{"compound": "Ba3Sc4O9", "space_group": "R-3m", "method": "r²SCAN shifted to the HSE06 gap", "refractive index at long wavelengths": 2.01, "electronic permittivity": 4.04, "refractive index at 589 nm": 2.05, "birefringence at long wavelengths": 0.061, "birefringence at 589 nm": 0.068, "Abbe number": 36}
{"compound": "Na4Br3Cl", "space_group": "Pm-3m", "method": "r²SCAN+rVV10 shifted to the HSE06 gap", "refractive index at long wavelengths": 1.67, "electronic permittivity": 2.77, "refractive index at 589 nm": 1.69, "Abbe number": 39, "onset of direct absorption at 1 per μm [eV]": 5.73, "calculated onset above band gap [eV]": 0.01}
{"compound": "Cs2Li2CeSe4", "space_group": "C2/m", "method": "r²SCAN+rVV10 shifted to the HSE06 gap", "refractive index at long wavelengths": 2.26, "electronic permittivity": 5.10, "refractive index at 589 nm": 2.60, "birefringence at long wavelengths": 0.155, "birefringence at 589 nm": 0.418, "onset of direct absorption at 1 per μm [eV]": 2.15}
{"compound": "MnAl2O4", "space_group": "Imma", "method": "r²SCAN+U shifted to the HSE06 gap", "refractive index at long wavelengths": 1.80, "electronic permittivity": 3.24, "refractive index at 589 nm": 1.82, "birefringence at long wavelengths": 0.013, "birefringence at 589 nm": 0.016, "Abbe number": 48, "observed": "MnAl2O4 (spinel, Fd-3m): refractive index = 1.848 (at 589 nm)"}
{"compound": "Na2Co3Cl8", "space_group": "R-3m", "method": "r²SCAN+U shifted to the HSE06 gap", "refractive index at long wavelengths": 1.74, "electronic permittivity": 3.04, "refractive index at 589 nm": 1.77, "birefringence at long wavelengths": 0.025, "birefringence at 589 nm": 0.027, "Abbe number": 37}
{"compound": "RbAgS", "space_group": "P63/mmc", "method": "r²SCAN+rVV10 shifted to the HSE06 gap", "refractive index at long wavelengths": 2.29, "electronic permittivity": 5.22, "refractive index at 589 nm": 2.38, "birefringence at long wavelengths": 0.421, "birefringence at 589 nm": 0.458, "onset of direct absorption at 1 per μm [eV]": 1.44}
{"compound": "RbKOs2O8", "space_group": "I-4m2", "method": "r²SCAN shifted to the HSE06 gap", "refractive index at long wavelengths": 1.89, "electronic permittivity": 3.58, "refractive index at 589 nm": 1.38, "birefringence at long wavelengths": 0.064, "birefringence at 589 nm": 0.327, "onset of direct absorption at 1 per μm [eV]": 1.64}
{"compound": "MgGeBr4", "space_group": "C2/m", "method": "r²SCAN+rVV10 shifted to the HSE06 gap", "refractive index at long wavelengths": 2.15, "electronic permittivity": 4.64, "refractive index at 589 nm": 2.25, "birefringence at long wavelengths": 0.100, "birefringence at 589 nm": 0.117, "Abbe number": 16}
{"compound": "YSBr", "space_group": "Pmmn", "method": "r²SCAN+rVV10 shifted to the HSE06 gap", "refractive index at long wavelengths": 2.10, "electronic permittivity": 4.42, "refractive index at 589 nm": 2.18, "birefringence at long wavelengths": 0.106, "birefringence at 589 nm": 0.140, "Abbe number": 18}
{"compound": "CsTl3Br8", "space_group": "P-3m1", "method": "r²SCAN+rVV10 shifted to the HSE06 gap", "refractive index at long wavelengths": 1.86, "electronic permittivity": 3.46, "refractive index at 589 nm": 2.04, "birefringence at long wavelengths": 0.063, "birefringence at 589 nm": 0.100, "onset of direct absorption at 1 per μm [eV]": 2.45}
{"compound": "TlBiO2", "space_group": "C2/c", "method": "r²SCAN+rVV10 shifted to the HSE06 gap", "refractive index at long wavelengths": 2.39, "electronic permittivity": 5.73, "refractive index at 589 nm": 2.56, "birefringence at long wavelengths": 0.173, "birefringence at 589 nm": 0.222, "onset of direct absorption at 1 per μm [eV]": 2.92}
{"compound": "Na8Cu5O10", "space_group": "Cm", "method": "r²SCAN shifted to the HSE06 gap", "refractive index at long wavelengths": 2.17, "electronic permittivity": 4.69, "birefringence at long wavelengths": 0.997, "birefringence at 589 nm": 1.174, "onset of direct absorption at 1 per μm [eV]": 1.84}
{"compound": "AsS2", "space_group": "P21", "method": "r²SCAN+rVV10 shifted to the HSE06 gap", "refractive index at long wavelengths": 2.79, "electronic permittivity": 7.78, "refractive index at 589 nm": 3.12, "birefringence at long wavelengths": 0.142, "birefringence at 589 nm": 0.117, "onset of direct absorption at 1 per μm [eV]": 2.13}
{"compound": "Rb8I4Br3Cl", "space_group": "R-3m", "method": "r²SCAN shifted to the HSE06 gap with spin–orbit coupling", "refractive index at long wavelengths": 1.65, "electronic permittivity": 2.73, "refractive index at 589 nm": 1.68, "birefringence at long wavelengths": 0.004, "birefringence at 589 nm": 0.005, "Abbe number": 31}
{"compound": "ZnMnCr2F8", "space_group": "C2/m", "method": "r²SCAN+U shifted to the HSE06 gap", "refractive index at long wavelengths": 1.54, "electronic permittivity": 2.36, "refractive index at 589 nm": 1.55, "birefringence at long wavelengths": 0.039, "birefringence at 589 nm": 0.050, "Abbe number": 41}
{"compound": "SrIn4S7", "space_group": "Pmmn", "method": "r²SCAN+rVV10 shifted to the HSE06 gap", "refractive index at long wavelengths": 2.42, "electronic permittivity": 5.88, "refractive index at 589 nm": 2.59, "birefringence at long wavelengths": 0.096, "birefringence at 589 nm": 0.107, "onset of direct absorption at 1 per μm [eV]": 2.95}